When SrO (P63/mmc) is calculated with DFT-LDA, the volume of the conventional unit cell is 77.40 Å³, the number of formula units Z is 2 and the volume per atom is 19.35 Å³.
When HfZr7 (Immm, orthorhombic) is calculated with PET-OMAD-S (machine-learned potential), the volume of the conventional unit cell (16 atoms) is 354.6 Å³ and the volume per atom is 22.16 Å³.
We ran r2SCAN meta-GGA on β-Fe2Mo3O12 and found that its cell volume is 1119 Å³, its number of atoms in the cell is 68 and its volume per atom is 16.46 Å³.
We ran PET-MAD-S 1.6 (machine-learned potential) on HfPdCdZn (Pmmm, orthorhombic) and found that its unit cell volume is 70.18 Å³ and its number of atoms in the cell is 4.